Calculated properties

rhombohedral AuGeP [R3m] by PBEsol -> unit cell volume (hexagonal axes) 161.5 Å³, number of atoms in the cell 9
orthorhombic AlGa2N3 [Cmc21] by MACE-MPA-0 (machine-learned potential) -> unit cell volume 272.5 Å³, number of atoms in the cell 24
ScHf2NbC3N [R3m] by r2SCAN -> unit cell volume (hexagonal axes, 48 atoms) 571.2 Å³
Ti6C3SO [C2] by BLYP -> unit cell volume (22 atoms) 277.7 Å³
tetragonal rutile tin(IV) oxide by r2SCAN -> unit cell volume (6 atoms) 72.52 Å³
orthorhombic ordered PtGe0.25Si0.75 [Pmc21] by r2SCAN -> unit cell volume 247.1 Å³, number of atoms in the cell 16
Sr2PtNiO6 [R-3] by PET-OMAD-S (machine-learned potential) -> unit cell volume (hexagonal axes, 30 atoms) 346.1 Å³
Ni4AlGe3 [R3] by r2SCAN -> unit cell volume (hexagonal axes, Z = 3) 298.1 Å³, volume per atom 12.42 Å³
orthorhombic ordered Hg0.5Zn0.5Se [Pmc21] by HSE06 -> unit cell volume 209.0 Å³, number of atoms in the cell 8, volume per atom 26.13 Å³
rhombohedral ordered Zr0.5Hf0.5N [R-3m] by PET-OMAD-S (machine-learned potential) -> unit cell volume (hexagonal axes) 139.0 Å³, number of atoms in the cell 12, volume per atom 11.58 Å³
hP12-WB2 [P63/mmc] by PET-OMAD-S (machine-learned potential) -> unit cell volume (12 atoms) 108.9 Å³, volume per atom 9.079 Å³
monoclinic Ca5Mg4N6 [P21/c] by r2SCAN -> unit cell volume (30 atoms) 436.2 Å³